We ran WC on K substituting for Sr in SrAu4In in F-43m (25% K) and found that its refractive index at 193 nm is 1.099 and its extinction coefficient at 193 nm is 1.473.